{"compound": "PtRh₅Ta₂", "space_group": "Pbam", "method": "r2SCAN", "density of states at the Fermi level with spin-orbit coupling [per eV per atom]": 0.54, "atomization energy per atom with SOC [eV atom⁻¹]": 6.50}
{"compound": "La₂O₆W", "space_group": "P2₁2₁2₁", "method": "r2SCAN", "elastic tensor component C11 [GPa]": 192, "elastic tensor component C12 [GPa]": 87.0, "elastic tensor component C13 [GPa]": 98.6, "elastic tensor component C22 [GPa]": 175, "elastic tensor component C23 [GPa]": 81.2, "elastic tensor component C33 [GPa]": 176}
{"compound": "HfScZrOxNy glass (Hf:Sc:Zr = 51:31:18, O:N = 77:23)", "method": "r²SCAN+rVV10", "remark": "a learned potential made the glass", "mass density [g/cm^3]": 7.305, "Young modulus [GPa]": 151.137, "avg. CN of cations": 5.987, "mean bond length [Å]": 2.127, "formation energy [eV atom⁻¹]": -3.242}
{"compound": "CZr₃", "space_group": "Immm", "method": "LDA", "E_f [eV atom⁻¹]": -0.42}
{"compound": "PdZr", "space_group": "P4/nmm", "system": "fixed TaPd cell", "method": "MS-B86bl", "electronic DOS in a window of about ±0.2 eV centered on the Fermi energy [states/eV per atom]": 0.777}
{"compound": "bilayer with LaOCl on top of PtS₂", "method": "r²SCAN+rVV10 with HSE06 band edges", "remark": "this method failed a lab check: barrier for holes", "valence band discontinuity ΔEv (positive if higher in the bottom layer) [eV]": 1.16}
{"compound": "BiGaO₅Zr", "space_group": "C2/c", "system": "hole carriers", "method": "HSE06+SOC", "thermoelectric power (TEP) at room temperature with doping of 1e+18 per cubic centimetre [μV K⁻¹]": 504, "thermoelectric power (TEP) at room temperature with doping of 1e+19 per cubic centimetre [μV K⁻¹]": 308, "thermoelectric power (TEP) at room temperature with doping of 1e+20 per cubic centimetre [μV K⁻¹]": 134, "thermoelectric power (TEP) at room temperature with doping of 1e+21 per cubic centimetre [μV K⁻¹]": 64}
{"compound": "PtRu₂W", "space_group": "P4/mmm", "method": "r2SCAN", "resistivity–mean free path product along the worst axis [×10⁻¹⁶ Ω m²]": 12.7}
{"compound": "Fe₅Ga₂Si", "space_group": "I4/mmm", "system": "(0 0 1)-oriented surface, top layer Ga, then 2 Fe", "method": "r2SCAN", "surface energy [J/m2]": 1.89}
{"compound": "vasilite (Pd₁₆S₇)", "method": "r2SCAN", "avg. on-site spring constant k of Pd [N/m]": 125, "avg. on-site spring constant k of S [N/m]": 173}
{"compound": "RuSbTe", "space_group": "P21", "method": "r2SCAN", "first-order pressure coefficient of the electronic gap [meV/GPa]": 11.9, "calculated derivative of the band gap with respect to ln V [eV]": -1.38, "calculated V(∂Eg^dir/∂V) [eV]": -0.84, "incompressibility K [GPa]": 116}
{"compound": "kozyrevskite (As₂Cu₄O₉)", "method": "r²SCAN+U", "shortest As–O distance [Å]": 1.64, "shortest Cu–O distance [Å]": 1.86}
{"compound": "K₃O₈ScV₂", "space_group": "P3̄m1", "method": "r²SCAN shifted to the HSE06 gap", "n∞": 1.87, "high-frequency dielectric constant": 3.50, "refractive index n (λ = 589 nm)": 1.92, "zero-frequency electronic birefringence Δn(0)": 0.066, "double refraction for 589 nm light": 0.069, "reciprocal dispersive power": 27}
{"compound": "Fe₂Se₄Tl₂U", "space_group": "C2/m", "method": "r2SCAN", "magnetization [T]": 0.20, "P(EF) [%]": -100}
{"compound": "BeF₄Li₂", "space_group": "I4̄2m", "method": "r2SCAN", "ρ [g/cm^3]": 2.367, "mean NN distance [Å]": 1.660, "cell parameter a [Å]": 4.881, "unit-cell parameter c [Å]": 5.826, "average of the 12 shortest interatomic distances from the Li site [Å]": 2.460}
{"compound": "Al₂Ca₂S₂Se₃", "space_group": "P3̄m1", "method": "r²SCAN+D3(BJ)", "electron effective mass [m_e]": 0.24}
{"compound": "As₂SeTeZr₂", "space_group": "Imm2", "method": "r2SCAN", "real permittivity ε′ at 633 nm": 7.5, "imaginary permittivity ε″ at 633 nm": 14}
{"compound": "FeMnNi₃Pt", "space_group": "P4mm", "method": "PBEsol", "cell parameter a [Å]": 2.618, "unit-cell parameter c [Å]": 10.36, "ρ [g/cm^3]": 11.28, "mean NN distance [Å]": 2.501, "average nearest-neighbor distance around Mn (CN = 12) [Å]": 2.538}
{"compound": "Cs₂NiSe₄Ta", "space_group": "C2/c", "system": "(0 0 1)-oriented surface", "method": "r²SCAN+rVV10", "surface energy [J/m2]": 0.19}
{"compound": "(Ca₀.₂₅Bi₀.₇₅)₂Ru₂O₇", "space_group": "Fd3̄m", "system": "random substitutional alloy", "method": "r2SCAN", "mean absolute spin magnetic moment within Ru atomic spheres [Bohr magnetons]": 1.08}
{"compound": "Ta5GeB2", "space_group": "I4/mcm", "system": "plane: (0 0 1), along: 1 0 0", "method": "r2SCAN", "(001)[100] ideal shear strength [GPa]": 32.0, "shear strain at maximum shear stress [%]": 22}
{"compound": "Li₂PbRaSe₄", "space_group": "I4̄2m", "method": "HSE06", "electron effective mass [m_e]": 0.43}
{"compound": "AgNaO₆Ta₂", "space_group": "Amm2", "method": "r²SCAN+rVV10", "calculated band gap [eV]": 2.62}
{"compound": "B₄FeNa₃O₉", "space_group": "P2₁/m", "method": "r²SCAN+U shifted to the HSE06 gap", "refractive index at 589 nm for light polarized at 25° to a": 1.61, "nb(589 nm)": 1.63, "n(589 nm) at 15° from c": 1.66}
{"compound": "SrHf(BO3)2", "space_group": "R-3", "system": "holes", "method": "r²SCAN+SOC", "thermoelectric power (TEP) at 900 K with doping of 1e+18 per cubic centimetre [μV K⁻¹]": 821, "thermoelectric power (TEP) at 900 K with doping of 1e+19 per cubic centimetre [μV K⁻¹]": 623, "thermoelectric power (TEP) at 900 K with doping of 1e+20 per cubic centimetre [μV K⁻¹]": 425, "thermoelectric power (TEP) at 900 K with doping of 1e+21 per cubic centimetre [μV K⁻¹]": 228}
{"compound": "AgPd₃Sb₄Sr₂", "space_group": "P4̄m2", "method": "r2SCAN", "Pd 4d electron count per atom (filled states)": 9.4, "EF-referenced center of mass of the occupied Pd 4d partial DOS [eV]": -3.25, "Ag 4d electron count per atom (filled states)": 9.8, "EF-referenced center of mass of the occupied Ag 4d partial DOS [eV]": -5.16, "Sb 5s electron count per atom (filled states)": 1.7, "EF-referenced center of mass of the occupied Sb 5s partial DOS [eV]": -9.54}
{"compound": "Ba₂PdPt₃Zn₄", "space_group": "P4̄m2", "method": "r2SCAN", "intensity reflection coefficient at 450 nm [%]": 49, "intensity reflection coefficient at 550 nm [%]": 50, "intensity reflection coefficient at 633 nm [%]": 60, "intensity reflection coefficient at 650 nm [%]": 61}
{"compound": "Ra2La2MgTi3O12", "space_group": "R-3m", "method": "r2SCAN", "n-type DOS effective mass [m_e]": 3.8, "effective density of states in the conduction band at room temperature [cm^-3]": 1.9e+20, "energy of the next conduction band above the lowest one [eV]": 0.00, "hole effective mass mh* [m_e]": 2.1, "hole DOS effective mass [m_e]": 3.3, "effective density of states at the valence band edge at room temperature [cm^-3]": 1.5e+20}
{"compound": "AsCu₂PSr₂", "space_group": "P6̄m2", "method": "r2SCAN", "perceptual lightness L*": 74, "CIELAB a*": -3, "b* coordinate in CIELAB colour space": 1, "CIELAB chroma": 3}
{"compound": "Cu₆GeIn", "space_group": "Pmm2", "method": "r²SCAN+rVV10", "ρ [g/cm^3]": 9.13, "energy relative to competing phases [meV/atom]": 22, "cohesive energy (E_coh) [eV atom⁻¹]": 3.93, "density of states at the Fermi level [per eV per atom]": 0.29}
{"compound": "Al₄Ca₂Ga₃In", "space_group": "P4̄m2", "method": "r2SCAN", "calculated band gap [eV]": 0.00}
{"compound": "CoMn₂Pd", "space_group": "R3̄m", "method": "PBEsol+DMFT", "maximum long-time d-shell magnetic moment in the paramagnetic phase [Bohr magnetons]": 3.491, "largest instantaneous d-shell magnetic moment [Bohr magnetons]": 3.658}